Simulation summary

## Co$_{3}$PtSi$_{8}$ (space group #221)
PET-OMat-S (machine-learned potential) results
volume of the conventional unit cell: 163.8 Å³
number of formula units Z: 1

## CNV$_{2}$ (space group #123)
PET-OMAD-S (machine-learned potential) results
cell volume V (4 atoms): 34.33 Å³
volume per atom: 8.582 Å³

## Cu$_{2}$GeHgSe$_{2}$Te$_{2}$ (space group #42)
r²SCAN results
cell volume: 829.5 Å³
number of atoms in the cell: 32

## Pb$_{4}$SSe$_{2}$Te (space group #65)
LDA results
cell volume V (16 atoms): 445.6 Å³

## C$_{3}$Hf$_{2}$NNb$_{2}$ (space group #160)
GGA-PBEsol results
cell volume (hexagonal axes): 272.9 Å³
number of formula units Z: 3
volume per atom: 11.37 Å³

## BaSrTaNbO6 (space group F-43m)
SevenNet-l3i5 (machine-learned potential) results
unit-cell volume (40 atoms): 558.1 Å³

## Al4PAs2Sb (space group P-4m2)
GGA-PBEsol results
conventional cell volume: 189.9 Å³
number of atoms in the cell: 8

## AuSc5Se4 (space group I4/m)
r²SCAN results
unit cell volume: 414.8 Å³
number of atoms in the cell: 20
volume per atom: 20.74 Å³

## Au$_{2}$GeV$_{5}$ (space group #140)
r²SCAN results
unit cell volume (Z = 4): 490.9 Å³

## Cu$_{2}$F$_{9}$NiTl$_{3}$ (space group #164)
r²SCAN+U results
cell volume (15 atoms): 205.1 Å³

## C$_{4}$HfPZr$_{4}$ (space group #139)
r²SCAN results
volume of the unit cell: 281.6 Å³
number of formula units Z: 2
volume per atom: 14.08 Å³

## SSe$_{3}$TaW (space group #156)
r²SCAN+D3(BJ) results
volume of the unit cell: 123.8 Å³
number of formula units Z: 1

## Ni$_{4}$ScSn (space group #216)
r²SCAN results
unit-cell volume (Z = 4): 319.7 Å³
volume per atom: 13.32 Å³

## O$_{6}$RuV$_{2}$ (space group #14)
r²SCAN+U results
volume of the unit cell: 357.5 Å³
number of formula units Z: 4

## Ni (space group #225)
GGA-PBE results
unit cell volume: 43.52 Å³
number of atoms in the cell: 4
volume per atom: 10.88 Å³

## CCoGaMo (space group #187)
HISS results
cell volume V: 91.48 Å³
number of atoms in the cell: 8
volume per atom: 11.44 Å³

## Pb2TeS (space group R-3m)
PET-OMat-S (machine-learned potential) results
cell volume V (hexagonal axes): 372.2 Å³
number of atoms in the cell: 12

## Hf2TaC3 (space group I4/mmm)
LDA results
unit cell volume: 138.3 Å³
number of atoms in the cell: 12

## MgNiO$_{3}$ (space group #163)
r²SCAN+rVV10 results
unit cell volume (Z = 8): 368.8 Å³

## Hf2ZrNi2Pd2Sb4 (space group Pm)
r²SCAN results
cell volume V (11 atoms): 218.0 Å³
volume per atom: 19.82 Å³

## Ge$_{2}$Mg$_{2}$O$_{7}$Sr (space group #63)
r²SCAN results
cell volume V: 694.6 Å³
number of atoms in the cell: 48

## Ag$_{2}$BaS$_{2}$ (space group #139)
GGA-PBE results
unit-cell volume: 233.7 Å³
number of atoms in the cell: 10

## Al$_{2}$H$_{8}$Mg (space group #1)
vdW-DF-cx results
cell volume V (11 atoms): 108.5 Å³

## CrFeO$_{7}$P (space group #4)
r²SCAN+U results
unit cell volume (Z = 2): 280.8 Å³
volume per atom: 14.04 Å³